| Crystal | Symmetry | Theory | Tc within anisotropic Migdal-Eliashberg theory at the r2SCAN level [K] |
|---|---|---|---|
| Cu5HgSn2Te4Se4 | P2 | anisotropic Eliashberg theory in r²SCAN | 0.0 |